{"formula": "monoclinic NbWMo₂Se₈ (niobium tungsten molybdenum selenide)", "sg": "Cm", "case": "Hᵢ⁰, 24-atom cell, from the pure elements", "xc": "HSE06", "remark": "doubtful: it includes the strain energy of another functional's geometry", "formation energy [eV]": 0.7}
{"formula": "tetragonal La₃Ti₂N₆ (lanthanum titanium nitride)", "sg": "I4/mmm", "xc": "r²SCAN", "reflection dip wavelength λ_dip [nm]": 480, "reflectance at the local minimum of the reflection spectrum [%]": 27}